When MoPd₃ (I4/mmm) is calculated with r2SCAN, the volume is 14.8 Å³/atom.
When RbLi₂BiBr₆ (R3̄) is calculated with r2SCAN, the volume is 35.3 Å³/atom.